First-principles data

When Gd6IrCl10 (P-1) is calculated with r²SCAN+rVV10, the effective mass of holes at 3° to the b-axis is 1.7 m0, the effective hole mass along a direction 9° from the a axis is 3.4 m0 and the hole effective mass at 4° from the normal to the ab plane is 26 m0.